First-principles data

Cs2PbTa2O7 [Imm2] / r2SCAN / mass per unit volume 7.95 g/cm3 / E_coh 5.90 eV per atom
lithium iron fluoride (Li₃FeF₆) [R3, No. 146] / r2SCAN+U / mass per unit volume 3.22 g/cm3 / E_compound − E_competing phases -8 meV/atom
corundum-type Mg4Ta2O9 [P-3c1] / r2SCAN+rVV10 / mass per unit volume 6.25 g/cm3 / E_compound − E_competing phases -26 meV/atom / E_coh 6.45 eV per atom
lithium bismuth oxide (LiBiO₂) [Ibam, No. 72] / r2SCAN+D3 / mass per unit volume 7.36 g/cm3 / E_compound − E_competing phases -15 meV/atom
yttrium aluminum oxide (YAlO₃) [Pnma, No. 62] / r2SCAN / mass per unit volume 5.35 g/cm3 / E_compound − E_competing phases -2 meV/atom / E_coh 6.89 eV per atom [experimental value: density = 5.35 g/cm³ (orthorhombic perovskite)]
BaAu2Pb2 [P4/nmm], no spin / r2SCAN / mass per unit volume 10.97 g/cm3 / E_coh 3.44 eV per atom / density of states at the Fermi level 0.46 per eV per atom
YAB (YAl₃B₄O₁₂) / PBE / mass per unit volume 3.64 g/cm3 / E_compound − E_competing phases 1 meV/atom / E_coh 6.66 eV per atom [experimental value: density = 3.7 g/cm³]
sodium lithium arsenide (NaLi₂As) [Fm-3m, No. 225] / r2SCAN+rVV10 / mass per unit volume 2.87 g/cm3 / E_compound − E_competing phases 10 meV/atom / E_coh 2.57 eV per atom
vanadium molybdenum oxide (V₂MoO₈) [C2, No. 5], no spin / r2SCAN / mass per unit volume 3.93 g/cm3 / E_coh 5.69 eV per atom
SnBaCsSbTe₂ [Cmcm, No. 63] / PBE / mass per unit volume 4.40 g/cm3 / E_compound − E_competing phases 101 meV/atom / E_coh 3.07 eV per atom
tantalum nickel osmium boride (Ta₇Ni₆Os₃B₂) [Amm2, No. 38] / PBE / mass per unit volume 15.07 g/cm3 / E_compound − E_competing phases 24 meV/atom / E_coh 7.26 eV per atom / density of states at the Fermi level 0.58 per eV per atom
Y2Rh2In [P4/mbm] / r2SCAN / mass per unit volume 7.85 g/cm3 / E_coh 5.11 eV per atom / density of states at the Fermi level 0.54 per eV per atom
Pt5Si2 [I4/mcm] / r2SCAN / mass per unit volume 16.61 g/cm3 / E_coh 5.98 eV per atom / density of states at the Fermi level 0.09 per eV per atom
potassium manganese hydride (K₃MnH₅) [I4/mcm, No. 140] / r2SCAN / mass per unit volume 1.79 g/cm3 / E_coh 2.18 eV per atom
hafnium titanium niobium phosphide (HfTi₂Nb₆P) [Cmcm, No. 63] / r2SCAN / mass per unit volume 8.18 g/cm3 / E_coh 6.12 eV per atom / density of states at the Fermi level 1.15 per eV per atom
Y-Ni-Zn compound YNi₄Zn [P-6m2, No. 187] / r2SCAN / mass per unit volume 7.85 g/cm3 / E_coh 4.37 eV per atom / density of states at the Fermi level 0.81 per eV per atom